Calculated properties

| crystal | symmetry | method | result |
|---|---|---|---|
| RhTi5S10 | P-1 | r2SCAN meta-GGA | elastic constant (C24) 9.2 GPa; elastic constant (C25) -3.0 GPa; elastic constant (C26) -0.5 GPa; elastic constant (C34) 16.4 GPa; elastic constant (C35) 5.7 GPa; elastic constant (C36) -0.9 GPa |
| C16H14N2O4Zn | P-1 | r2SCAN+rVV10 | elastic constant (C45) 0.7 GPa; elastic constant (C46) 0.3 GPa; elastic constant (C56) 0.3 GPa |
| CaY2ScS4 | P2/m | r2SCAN meta-GGA | elastic constant (C44) 74.8 GPa; elastic constant (C55) 74.9 GPa; elastic constant (C66) 56.0 GPa; elastic constant (C15) -27.1 GPa; elastic constant (C25) 27.8 GPa; elastic constant (C35) -1.4 GPa |
| Y3Au3Sb4 | I-43d | r2SCAN meta-GGA | elastic constant (C11) 141 GPa; elastic constant (C12) 58.6 GPa; elastic constant (C44) 43.3 GPa |
| Sn4SeS3 | Pm | r2SCAN+rVV10 | elastic constant (C11) 36.3 GPa; elastic constant (C12) 33.5 GPa; elastic constant (C13) 18.6 GPa; elastic constant (C22) 82.4 GPa; elastic constant (C23) 15.5 GPa; elastic constant (C33) 53.7 GPa |
| C26H26Cu2N8O8 | P-1 | r2SCAN+rVV10 | elastic constant (C24) -6.3 GPa; elastic constant (C25) 1.5 GPa; elastic constant (C26) -13.8 GPa; elastic constant (C34) -12.1 GPa; elastic constant (C35) 1.4 GPa; elastic constant (C36) 0.3 GPa |
| K2MoH7 | C2/c | r2SCAN meta-GGA | elastic constant (C44) 22.4 GPa; elastic constant (C55) 36.4 GPa; elastic constant (C66) 19.5 GPa; elastic constant (C15) -4.7 GPa; elastic constant (C25) 4.4 GPa; elastic constant (C35) -20.1 GPa |
| LaYPtZn | Amm2 | r2SCAN meta-GGA | elastic constant (C44) 16.1 GPa; elastic constant (C55) 25.5 GPa; elastic constant (C66) 32.1 GPa |